DFT results

face-centered cubic La; DFT (PBEsol) (remark: doubtful); mean linear thermal expansion coefficient at 300 K 2.171 10⁻⁶/K; vs lab value: La (double hcp, P63/mmc): linear thermal expansion coefficient = 5.2 10⁻⁶/K (polycrystal, 293 K)
ZnTe (F-43m), at 3 GPa; DFT (PBEsol) (remark: doubtful); mean linear thermal expansion coefficient at 300 K 5.112 10⁻⁶/K; mean Grüneisen parameter at 300 K 0.656; vs lab value: ZnTe (F-43m) at ambient pressure: linear thermal expansion coefficient = 8.2 10⁻⁶/K (300 K); ZnTe (zincblende, F-43m) at ambient pressure: Grüneisen parameter = 0.07 (low-temperature limit, from thermal expansion)
SnSi (F-43m); DFT (PBEsol) (remark: doubtful); mean linear thermal expansion coefficient at 300 K 4.437 10⁻⁶/K
CdHgTe2 (P3m1); DFT (PBEsol) (remark: doubtful); mean linear thermal expansion coefficient at 300 K 4.838 10⁻⁶/K
bcc Li, at 3 GPa; DFT (PBEsol) (remark: doubtful); mean linear thermal expansion coefficient at 300 K 20.26 10⁻⁶/K; mean Grüneisen parameter at 300 K 0.661; vs lab value: Li (Im-3m) at ambient pressure: Grüneisen parameter = 0.81; Li (bcc, Im-3m) at ambient pressure: linear thermal expansion coefficient = 46.6 10⁻⁶/K
NaCl-type BaSe, at 6 GPa; DFT (PBEsol) (remark: doubtful); mean linear thermal expansion coefficient at 300 K 7.359 10⁻⁶/K
rock-salt ScSb; DFT (PBEsol) (remark: doubtful: differences from other cells or methods may come from unequal k-meshes, smearings or other settings); mean linear thermal expansion coefficient at 300 K 11.61 10⁻⁶/K; mean Grüneisen parameter at 300 K 1.548
3R-LaCuO2; DFT (PBEsol) (remark: doubtful); mean linear thermal expansion coefficient at 300 K 2.279 10⁻⁶/K
cubic HgTe (F-43m); DFT (PBEsol) (remark: doubtful); mean linear thermal expansion coefficient at 300 K 5.691 10⁻⁶/K; vs lab value: linear thermal expansion coefficient = 4.6 10⁻⁶/K (300 K)
MgCdTe2 (P-4m2); DFT (PBEsol) (remark: doubtful); mean linear thermal expansion coefficient at 300 K 4.649 10⁻⁶/K